Computed values

Within r2SCAN+U, Rb₂KVF₆ (P1̄) is found to have a cell volume V (10 atoms) of 174.1 Å³.

Zr₂TaNbB₄ (Pmm2) was studied in r²SCAN, where its cell volume V equals 99.12 Å³ and its number of formula units Z equals 1.

Ti₂Ag₅ (I4/mmm) was studied in r²SCAN, where its cell volume V (14 atoms) equals 240.6 Å³.

nickel metavanadate (C2/m) was studied in rev-vdW-DF2, where its cell volume V equals 216.8 Å³ and its number of formula units Z equals 2.

Sc3RuIr2Ge3 (Amm2) was studied in r²SCAN, where its cell volume V equals 293.9 Å³ and its number of formula units Z equals 2.

SrMgPdSi₂ (F222) was studied in TM, where its cell volume V equals 385.9 Å³, its number of atoms in the cell equals 20 and its volume per atom equals 19.29 Å³.

Within HSE, Nb2MoO8 (Cmm2) is found to have a cell volume V of 304.4 Å³, a number of atoms in the cell of 22 and a volume per atom of 13.84 Å³.

Within GGA-PBE, HfNiGa (P6̄2m) is found to have a cell volume V (Z = 3) of 140.1 Å³.

Within SevenNet-0 (machine-learned potential), SbInF₆ (R3̄) (remark: doubtful: it relaxed to a cell whose proportions differ from the given one's by over 8%) is found to have a cell volume V (hexagonal axes, 24 atoms) of 450.0 Å³.

ZrMoN2 (R-3m) was studied in r²SCAN, where its cell volume V (hexagonal axes, Z = 3) equals 132.7 Å³ and its volume per atom equals 11.05 Å³.

Sn₃SbF₉ (Pbcm) was studied in r²SCAN, where its cell volume V (Z = 4) equals 907.4 Å³.

lithium gallium sulfide (R3m) was studied in MACE-MPA-0 (machine-learned potential), where its cell volume V (hexagonal axes, 12 atoms) equals 217.7 Å³ and its volume per atom equals 18.14 Å³.

B2 NiTi was studied in DFT-LDA, where its cell volume V equals 25.27 Å³ and its number of atoms in the cell equals 2.

Within GGA-PBE, L12 Pt₃Zn (Pm3̄m) is found to have a cell volume V of 60.64 Å³ and a number of atoms in the cell of 4.

MgCd₂ZnTe₄ (I4̄) was studied in MS-B86bl, where its cell volume V equals 537.6 Å³, its number of formula units Z equals 2 and its volume per atom equals 33.60 Å³.

Within PET-OMat-S (machine-learned potential), Hf₂PtPb (P4/mmm) is found to have a cell volume V of 81.32 Å³, a number of atoms in the cell of 4 and a volume per atom of 20.33 Å³.

Within PET-OMat-S (machine-learned potential), Hg₂TeS (Cm) is found to have a cell volume V of 759.2 Å³, a number of atoms in the cell of 24 and a volume per atom of 31.63 Å³.

Within GGA-PBE, TiNb3Co8 (P-4m2) is found to have a cell volume V of 150.9 Å³ and a number of formula units Z of 1.

Within PBE+D3(BJ), TaMo₃S₆Se₂ (Pm) is found to have a cell volume V (Z = 1) of 218.9 Å³.

NaGdAg6V8O8F32 (P1) was studied in r²SCAN, where its cell volume V equals 725.2 Å³ and its number of atoms in the cell equals 56.

KYS2 (P63/mmc) was studied in HSE, where its cell volume V equals 207.1 Å³ and its number of formula units Z equals 2.

Y₂ZnGa₃ (P3m1) was studied in PET-MAD-S 1.6 (machine-learned potential), where its cell volume V (Z = 1) equals 121.2 Å³ and its volume per atom equals 20.20 Å³.

Within r2SCAN+U, NbMo₂O₆ (Pc) is found to have a cell volume V of 213.5 Å³, a number of formula units Z of 2 and a volume per atom of 11.86 Å³.

NaSrP (P6̄2m) was studied in PET-MAD-S 1.6 (machine-learned potential), where its cell volume V (Z = 3) equals 227.6 Å³.

Within rev-vdW-DF2, Cd₂Ga₂O₅ (P3̄m1) is found to have a cell volume V of 106.8 Å³ and a number of formula units Z of 1.

Ag4I3Br (Pm-3m) was studied in r2SCAN+rVV10, where its cell volume V equals 215.1 Å³ and its number of atoms in the cell equals 8.

Within r2SCAN+U, LiV₄OF₁₁ (P1) is found to have a cell volume V of 201.8 Å³, a number of formula units Z of 1 and a volume per atom of 11.87 Å³.

Within WC, Cs₃H₂F (Cmmm) is found to have a cell volume V of 684.2 Å³, a number of atoms in the cell of 24 and a volume per atom of 28.51 Å³.

Within r2SCAN+U, CaNi(SeO3)2 (C2/c) is found to have a cell volume V (Z = 4) of 592.0 Å³ and a volume per atom of 14.80 Å³.

Ba₃Ca₄Au₄ (Immm) was studied in r2SCAN+rVV10, where its cell volume V equals 712.6 Å³, its number of formula units Z equals 2 and its volume per atom equals 32.39 Å³.

Within r²SCAN, Cd₂ScBiO₆ (R3) is found to have a cell volume V (hexagonal axes) of 392.2 Å³, a number of atoms in the cell of 30 and a volume per atom of 13.07 Å³.

Within AM05, silicon carbide (P6₃/mmc) is found to have a cell volume V of 33.21 Å³ and a number of atoms in the cell of 4.